Q: What does DFT (r2SCAN) give for Sc2IrGa in Fm-3m, #225?
A: The Ga 4p orbital occupancy per atom is 2.6 and the Ga 4p-band center vs. EF (occupied states) is -2.83 eV.

Task: estimate the DFT (r2SCAN) result for La12SnGe5 in Immm, #71.
Answer: La 5d orbital occupancy per atom 2.1, La 5d-band center vs. EF (occupied states) -1.41 eV, La 4f orbital occupancy per atom 0.1, La 4f-band center vs. EF (occupied states) -1.19 eV, Sn 5s orbital occupancy per atom 1.4 and Sn 5s-band center vs. EF (occupied states) -6.95 eV

Q: What does r²SCAN+rVV10 give for K2CuAuBr6 in I4/mmm, #139?
A: The K 3p orbital occupancy per atom is 6.0, the occupied K 3p band centre relative to the VBM is -13.50 eV, the Cu 3d orbital occupancy per atom is 9.6, the occupied Cu 3d band centre relative to the VBM is -1.98 eV, the Au 5d orbital occupancy per atom is 9.3 and the occupied Au 5d band centre relative to the VBM is -4.19 eV.

Q: What does r²SCAN+rVV10 give for C16H13Br2ClN2O3 in P21, #4?
A: The N 2p orbital occupancy per atom is 3.7, the occupied N 2p band centre relative to the VBM is -4.25 eV, the Br 4p orbital occupancy per atom is 5.0, the occupied Br 4p band centre relative to the VBM is -2.03 eV, the Cl 3p orbital occupancy per atom is 5.1 and the occupied Cl 3p band centre relative to the VBM is -2.97 eV.

Task: estimate the DFT (r2SCAN) result for LaZrPt in P4/nmm, #129.
Answer: Pt 5d orbital occupancy per atom 8.8 and Pt 5d-band center vs. EF (occupied states) -3.99 eV

Task: estimate the r²SCAN+U result for Ca2Co2B2P4O16(OH)2·4H2O in P-1, #2.
Answer: Co 3d orbital occupancy per atom 7.2, occupied Co 3d band centre relative to the VBM -2.09 eV, H 1s orbital occupancy per atom 0.4, occupied H 1s band centre relative to the VBM -7.56 eV, B 2p orbital occupancy per atom 1.1 and occupied B 2p band centre relative to the VBM -7.28 eV

Q: What does r²SCAN+U+rVV10 give for CsBiFeCl6 in C2?
A: The Cs 5p orbital occupancy per atom is 6.0, the occupied Cs 5p band centre relative to the VBM is -7.10 eV, the Bi 6s orbital occupancy per atom is 2.0, the occupied Bi 6s band centre relative to the VBM is -9.49 eV, the Bi 6p orbital occupancy per atom is 1.8 and the Fe 3d orbital occupancy per atom is 6.2.

Task: estimate the r²SCAN+U result for Co2(SeO3)F2 in Pnma, #62.
Answer: Co 3d orbital occupancy per atom 7.2, occupied Co 3d band centre relative to the VBM -2.23 eV, Se 4p orbital occupancy per atom 2.1, occupied Se 4p band centre relative to the VBM -5.16 eV, O 2p orbital occupancy per atom 5.0 and occupied O 2p band centre relative to the VBM -3.35 eV

Q: What does r²SCAN+rVV10 give for C12H14I2N2 in P21/c, #14?
A: The I 5p orbital occupancy per atom is 5.7 and the occupied I 5p band centre relative to the VBM is -0.32 eV.

Task: estimate the DFT (r2SCAN) result for YZr2Fe in Immm, #71.
Answer: Y 4d orbital occupancy per atom 2.2, Y 4d-band center vs. EF (occupied states) -1.56 eV, Zr 4d orbital occupancy per atom 3.1, Zr 4d-band center vs. EF (occupied states) -1.47 eV, Fe 3d orbital occupancy per atom 6.9 and Fe 3d-band center vs. EF (occupied states) -1.70 eV

Q: What does r²SCAN+rVV10 give for SbTe3 in P4/mmm?
A: The Te 5p orbital occupancy per atom is 4.0 and the Te 5p-band center vs. EF (occupied states) is -3.54 eV.

Q: What does r²SCAN+U give for NaNpO2(OH)2 in P212121, #19?
A: The H 1s orbital occupancy per atom is 0.3 and the occupied H 1s band centre relative to the VBM is -6.16 eV.

Q: What does DFT (r2SCAN) give for Fe2Ru3Ir7 in Fmmm?
A: The Fe 3d orbital occupancy per atom is 6.5, the Fe 3d-band center vs. EF (occupied states) is -3.48 eV, the Ru 4d orbital occupancy per atom is 7.2, the Ru 4d-band center vs. EF (occupied states) is -3.12 eV, the Ir 5d orbital occupancy per atom is 7.9 and the Ir 5d-band center vs. EF (occupied states) is -3.72 eV.

Task: estimate the DFT (r2SCAN) result for lisitsynite (KSi2BO6).
Answer: K 3p orbital occupancy per atom 6.0, occupied K 3p band centre relative to the VBM -10.93 eV, Si 3p orbital occupancy per atom 0.9, occupied Si 3p band centre relative to the VBM -4.82 eV, B 2p orbital occupancy per atom 1.1 and occupied B 2p band centre relative to the VBM -5.45 eV

Q: What does DFT (r2SCAN) give for Pd4AuSb in C2/m, #12?
A: The Pd 4d orbital occupancy per atom is 9.4, the Pd 4d-band center vs. EF (occupied states) is -2.66 eV, the Au 5d orbital occupancy per atom is 9.7, the Au 5d-band center vs. EF (occupied states) is -4.47 eV, the Sb 5s orbital occupancy per atom is 1.6 and the Sb 5s-band center vs. EF (occupied states) is -10.19 eV.

Q: What does DFT (r2SCAN) give for UCu5 in F-43m, #216?
A: The U 6d orbital occupancy per atom is 3.5, the U 6d-band center vs. EF (occupied states) is -3.21 eV, the U 5f orbital occupancy per atom is 3.0, the U 5f-band center vs. EF (occupied states) is -0.73 eV, the Cu 3d orbital occupancy per atom is 9.7 and the Cu 3d-band center vs. EF (occupied states) is -3.36 eV.

Q: What does DFT (r2SCAN) give for MgRhPt in Imma, #74?
A: The Pt 5d orbital occupancy per atom is 9.1, the Pt 5d-band center vs. EF (occupied states) is -3.76 eV, the Rh 4d orbital occupancy per atom is 8.5 and the Rh 4d-band center vs. EF (occupied states) is -2.52 eV.

Q: What does DFT (r2SCAN) give for La2NiCu3Ge4 in P-4m2?
A: The La 5d orbital occupancy per atom is 2.3, the La 5d-band center vs. EF (occupied states) is -2.70 eV, the La 4f orbital occupancy per atom is 0.2, the La 4f-band center vs. EF (occupied states) is -1.89 eV, the Ni 3d orbital occupancy per atom is 8.9 and the Ni 3d-band center vs. EF (occupied states) is -1.72 eV.

Q: What does DFT (r2SCAN) give for Hf3Zr2Al in Cmmm, #65?
A: The Hf 5d orbital occupancy per atom is 3.0, the Hf 5d-band center vs. EF (occupied states) is -1.56 eV, the Zr 4d orbital occupancy per atom is 3.1, the Zr 4d-band center vs. EF (occupied states) is -1.54 eV, the Al 3p orbital occupancy per atom is 2.5 and the Al 3p-band center vs. EF (occupied states) is -2.41 eV.

Task: estimate the DFT (r2SCAN) result for ullmannite-type PdSbTe.
Answer: Pd 4d orbital occupancy per atom 9.2, Pd 4d-band center vs. EF (occupied states) -3.70 eV, Sb 5s orbital occupancy per atom 1.8, Sb 5s-band center vs. EF (occupied states) -9.35 eV, Sb 5p orbital occupancy per atom 3.1 and Sb 5p-band center vs. EF (occupied states) -3.51 eV

Task: estimate the DFT (r2SCAN) result for MnRuRhSi in F-43m.
Answer: Si 3p orbital occupancy per atom 2.8 and Si 3p-band center vs. EF (occupied states) -4.85 eV

Q: What does DFT (r2SCAN) give for ScTi in Pbcm, #57?
A: The Sc 3d orbital occupancy per atom is 1.8, the Sc 3d-band center vs. EF (occupied states) is -1.08 eV, the Ti 3d orbital occupancy per atom is 3.0 and the Ti 3d-band center vs. EF (occupied states) is -1.17 eV.

Q: What does DFT (r2SCAN) give for Tl2PbRh2O6 in C2/m?
A: The Tl 6s orbital occupancy per atom is 1.7, the occupied Tl 6s band centre relative to the VBM is -4.68 eV, the Tl 6p orbital occupancy per atom is 0.7, the occupied Tl 6p band centre relative to the VBM is -4.53 eV, the Pb 6s orbital occupancy per atom is 1.2 and the occupied Pb 6s band centre relative to the VBM is -6.95 eV.

Task: estimate the DFT (r2SCAN) result for In2W3O12 (indium tungstate) in Pbcn, #60.
Answer: O 2p orbital occupancy per atom 4.9 and occupied O 2p band centre relative to the VBM -1.74 eV